Computed values

Formula	Functional	Vertical distance across the interface [Å]
film of TiN(001) on zinc blende-structured BN(110)	r2SCAN+rVV10	2.46